Q: What does DFT (r2SCAN) give for the sodium uranium hafnium sulfide Na2U2HfS6 [C2/m]?
A: The magnetization M is 0.55 μB/atom.

Q: What does Boltzmann equation in PET-MAD, on a structure that the potential relaxed and DFT didn't give for the zinc platinum oxide ZnPtO2 [P42/mmc] (temperature: 300)?
A: The average lattice thermal conductivity at 300 K from the Boltzmann transport equation with a machine-learned potential is 30.22 W m-1 K-1, the lattice thermal conductivity (LTC) along the highest-LTC direction, MLFF-based BTE, 300 K is 37.59 W m-1 K-1, the lowest directional lattice thermal conductivity at 300 K from the Boltzmann transport equation with a machine-learning interatomic potential is 15.47 W m-1 K-1, the max-to-min anisotropy ratio of the phonon thermal conductivity at 300 K from BTE calculations with a machine-learned force field is 2.43, the isotopically pure mean κ_L at 300 K (MLIP, BTE) is 31.58 W m-1 K-1 and the mode-averaged relative phonon linewidth ⟨Γ/ω⟩ (MLFF + BTE, 300 K) is 0.48 %.

Q: What does PET-MAD-S 1.6 (machine-learned potential) give for In4Al2N5Sb [P3m1]?
A: The lowest q = 0 optical phonon frequency ν_opt (minus sign if imaginary) is 33.36 cm-1.

Task: estimate the r2SCAN+rVV10 result for PTeS3 [P21/c].
Answer: EFG tensor eigenvalue V_zz for P -2.70 ×10²¹ V/m², electric field gradient asymmetry η at the phosphorus nucleus 0.59, EFG tensor eigenvalue V_zz for Te -129 ×10²¹ V/m² and electric field gradient asymmetry η at the tellurium nucleus 0.21